Simulation summary

r²SCAN run on InGaAs2 (R3m) finished: unit cell volume (hexagonal axes, 24 atoms) = 614.8 Å³, volume per atom = 25.62 Å³
r2SCAN+rVV10 run on BaInNb2N5 (Pnma) finished: unit cell volume (36 atoms) = 576.4 Å³